First-principles data

Q: What does r²SCAN give for cubic MgHo2O4 (Fd-3m, #227)?
A: The cell volume (Z = 8) is 787.9 Å³.